DFT results

compound; space group; functional; result; measured
Ba2ZnO2Br2; C2/m; HSE06+BSE; "binding energy of the first direct exciton 0.711 eV; index of refraction at 589 nm (excitons included) 2.059"; -
bromellite (BeO); -; G0W0+BSE; "binding energy of the first direct exciton 0.695 eV; E_opt (first bright exciton) 10.53 eV; index of refraction at 589 nm (excitons included) 1.734"; exciton binding energy = 0.175 eV (wurtzite), refractive index = 1.72 (hexagonal, at 589 nm)